Simulation summary

- SrHfS$_{3}$ [C2/m, No. 12]: r2SCAN+rVV10 net magnetic moment μ 0.0 μB per atom
- PrB$_{2}$O$_{4}$Cl [P$\bar{1}$, No. 2], absolute temperature 600 K: DFT-r2SCAN wavenumber below which vibrational modes carry 50% of the heat current 424 cm⁻¹, wavenumber below which vibrational modes carry 90% of the heat current 948 cm⁻¹
- CsBaF$_{3}$ [C2/c, No. 15]: r2SCAN shifted to the HSE06 gap static index of refraction (electronic only) 1.48, high-frequency dielectric constant ε$_{∞}$ 2.19, 589 nm refractive index 1.49, long-wavelength birefringence 0.003, Δn at 589 nm 0.003, Abbe coefficient 80
- MgGeN2 [R3m]: AFQMC cohesive energy E$_{c}$ 4.331 eV per atom
- GaAlO$_{3}$ [R32, No. 155], free carriers (electrons): HSE06 + spin-orbit coupling S at carrier concentration 1e+18 cm⁻³ and T = 600 K -443 μV/K, S at carrier concentration 1e+19 cm⁻³ and T = 600 K -250 μV/K, S at carrier concentration 1e+20 cm⁻³ and T = 600 K -91 μV/K
- Cu2ZnGeSe2S2 [Pmn21], N on S's site, site 2a at 0 0.34 0.11, in the growth that favours it most: r2SCAN with HSE06 band edges formation energy with the Fermi level at midgap 2.28 eV
- Sr2Mg3Cu2 [C2/m]: DFT-r2SCAN Fermi-level DOS projected onto Sr 4d orbitals (per eV per Sr atom) 0.74, Fermi-level DOS projected onto Cu 3d orbitals (per eV per Cu atom) 0.050
- LaRhAsN [P4/nmm, No. 129]: DFT-r2SCAN ε″ (interband, 0.5 eV) 15, ε″ (interband, 0.75 eV) 13, ε″ (interband, 1 eV) 14, ε″ (interband, 1.25 eV) 10, ε″ (interband, 1.5 eV) 9.2, ε″ (interband, 2 eV) 6.8
- RbO(011) [Immm] covered by B$_{6}$As(10$\bar{1}$1) [R$\bar{3}$m]: r2SCAN+rVV10 ideal work of separation 0.430 J/m2, minimum atom–atom distance between film and substrate 3.43 angstrom, interfacial dipole 3.23 eV
- Rb$_{2}$GeBr$_{5}$Cl [I4mm, No. 107]: r2SCAN+rVV10 m$_{e}$* in the ab plane 0.36 mₑ, electron effective mass along [001] 0.39 mₑ
- Fe2TiO5 [C2/c], at 600 K: r2SCAN+U lattice thermal conductivity κ$_{L}$ of an individual 100 nm crystallite along the a axis 2.4 W/m·K, intragranular κ$_{lat}$ along the b axis (grain size 100 nm) 2.7 W/m·K, lattice thermal conductivity κ$_{L}$ of an individual 100 nm crystallite along the c axis 2.8 W/m·K
- NiCu$_{3}$Al [R3m, No. 160]: EAM (force field) incompressibility 85 GPa
- ZnO [R3m]: DFT-r2SCAN volumetric mass density 5.724 g/cm^3, mean nearest-neighbor separation 1.971 angstrom, a 3.229 angstrom, c-axis lattice parameter 23.53 angstrom, mean bond length between the Zn site and its 4 nearest neighbours 1.972 angstrom; vs measured: ZnO (zincite, P63mc): density = 5.6 g/cm³
- K$_{3}$EuSi$_{2}$O$_{7}$ [P6$_{3}$/mmc, No. 194]: DFT-r2SCAN convex hull distance ΔE$_{hull}$ 0.0 meV per atom, cohesive energy E$_{c}$ 5.39 eV per atom, volumetric mass density 3.46 g/cm^3; vs measured: K3EuSi2O7 (type A): density = 3.41 g/cm³ (single crystal)
- LiScO2 [I41/amd]: DFT-r2SCAN (remark: without LO-TO splitting) maximum zone-center phonon frequency (no LO-TO splitting) 524 cm⁻¹
- CaNiGe$_{2}$Si [I4mm, No. 107]: DFT-r2SCAN volume-normalized absorption cross section of a small nanosphere in water (400–700 nm) 12 μm²/μm³, volume-normalized absorption cross section of a small nanosphere in water (700–1350 nm) 5.6 μm²/μm³